Formula, Space group, Functional, Result
Tb₂PbTe (terbium lead telluride), I4₁/amd, r2SCAN+rVV10, unit cell volume 479.2 Å³; number of formula units Z 4; volume per atom 29.95 Å³
BaSrBiNbO6, I-4, optB88-vdW, unit cell volume 312.5 Å³; number of formula units Z 2